DFT results

In5Bi3 [I4/mcm] was studied in r²SCAN, where its net moment m per formula unit equals 0.00 μB. Within rev-vdW-DF2, Ir4Mn [I4/m, No. 87] (remark: not the ground state) is found to have a net moment m per formula unit of 2.71 μB. Within HSE06, Na2C2O4 [P2_1/c, No. 14] is found to have a net moment m per formula unit of 0.00 μB. TlCu3In7Te12I [R3] was studied in r2SCAN+rVV10, where its net moment m per formula unit equals 0.00 μB. Within r2SCAN+rVV10, Rh7Sc3P4 [C2/m, No. 12] is found to have a net moment m per formula unit of 0.00 μB. Within RPBE, MnPSe3 [R-3, No. 148] (remark: not the ground state) is found to have a net moment m per formula unit of 4.62 μB. Within r²SCAN, MgLiF3 [R-3, No. 148] is found to have a net moment m per formula unit of 0.00 μB. Sn4AuK3 [Pmmn, No. 59] was studied in r²SCAN, where its net moment m per formula unit equals 0.00 μB. Within r2SCAN+rVV10, AlNbB4 [P6/mmm, No. 191] is found to have a net moment m per formula unit of 0.00 μB. Within PBEsol, ScMgNiGa2Al10 [P4mm] is found to have a net moment m per formula unit of 0.00 μB. KMnTe2 [I-4m2] was studied in optB88-vdW, where its net moment m per formula unit equals 4.0 μB. Within r²SCAN, MgCa3Te4O16 [P2, No. 3] is found to have a net moment m per formula unit of 0.00 μB. Within r²SCAN, Sc2AuAgO4 [R-3m, No. 166] is found to have a net moment m per formula unit of 0.00 μB. Within r²SCAN, AlLa4Ge [F-43m, No. 216] is found to have a net moment m per formula unit of 1.79 μB. Within r²SCAN, Co2Ca2O5 [Pbam, No. 55] (remark: another spin order may be lower) is found to have a net moment m per formula unit of 4.91 μB. Within r2SCAN+rVV10, CsAlI4 [I-42m] is found to have a net moment m per formula unit of 0.00 μB.